DFT results

crystal & space group & method & remark & result \\
\hline
santite (KB$_{5}$O$_{6}$(OH)$_{4}$·2H$_{2}$O) & - & r²SCAN and r²SCAN+rVV10 & signs depend on the cell's orientation & Pockels coefficient (r42) -1.10 pm/V; Pockels coefficient (r23) -0.82 pm/V; Pockels coefficient (r33) 0.66 pm/V; Pockels coefficient (r51) 0.09 pm/V; Pockels coefficient (r13) 0.06 pm/V \\
Se2S & C2 & r²SCAN and r²SCAN+rVV10 & signs depend on the cell's orientation & Pockels coefficient (r61) 13.3 pm/V; Pockels coefficient (r12) 11.5 pm/V; Pockels coefficient (r22) -3.71 pm/V; Pockels coefficient (r43) 2.85 pm/V; Pockels coefficient (r63) 2.40 pm/V; Pockels coefficient (r32) 1.30 pm/V \\